When AgYOTe (P4/nmm) is calculated with r²SCAN, the static permittivity is 20.1. When ZrFe4In (F-43m) is calculated with r²SCAN, the unscreened plasma energy of free electrons is 2.79 eV, the lowest plasmon is 14.94 eV, the sunlight absorbed by an opaque piece is 41 %, the daylight through a 10 nm film is 23 % and the mean interband ε2 from 800 to 2500 nm is 51.